{"compound": "BaSbO2Cl", "space_group": "No. 63", "system": "iron-on-antimony substitution, in the growth that favours it most", "method": "r2SCAN with HSE06 band edges", "formation energy with Fermi level in mid gap [eV]": 0.74}